DFT results

At the r²SCAN+U level, CrNiO8P2 (P1, triclinic) shows a distance to the convex hull of 120 meV/atom and a ρ of 3.61 g/cm³. According to r²SCAN+U, FrMnMo2O8 (C2/m) has a distance to the convex hull of 3 meV/atom, a ρ of 4.19 g/cm³ and an E_form (SOC) of -2.037 eV per atom.